1. AgCu2Sc8 in C2/m: r²SCAN ρλ along the worst axis 115 ×10⁻¹⁶ Ω m²
2. Zn2Mg3Y2 in C2/m: r²SCAN reflectivity for light of wavelength 450 nm 56 %, reflectivity for light of wavelength 550 nm 57 %, reflectivity for light of wavelength 633 nm 62 %, reflectivity for light of wavelength 650 nm 63 %
3. YCrIrO6 in P-31c, at 600 K: r²SCAN+U upper cut-off frequency enclosing 50% of the integrated spectral thermal conductivity κ(ω) 66 1/cm, upper cut-off frequency enclosing 90% of the integrated spectral thermal conductivity κ(ω) 170 1/cm
4. SrAg6Ge2 in P4/mmm: r²SCAN average Sr Bader charge 1.42 e, average Ag Bader charge -0.10 e, average Ge Bader charge -0.41 e
5. AlYLi2SeS3 in Pm, in the Li2YScSeS3 lattice: PBEsol lowest ω_opt(Γ) (< 0 if imaginary) 76.07 1/cm, one-third of the trace of the high-frequency dielectric tensor 6.580, polarization-averaged long-wavelength refractive index 2.565
6. Cs2MnAsO7C in P21/m: r²SCAN+U shifted to the HSE06 gap long-wavelength limit of the optical refractive index n_∞ 1.67, clamped-ion dielectric permittivity ε(∞) 2.79, index of refraction n for 589 nm light 1.70, zero-frequency electronic birefringence Δn(0) 0.151, optical birefringence at 589 nm 0.178, ν_d 26
7. Ga4Ni3Sr3 in R3m: r²SCAN Re(ε) at 633 nm -3.7, imaginary relative permittivity (2nk) at 633 nm 15
8. BaAg6Cl12 in R-3: r²SCAN+rVV10 formation energy from the elements -0.97 eV per atom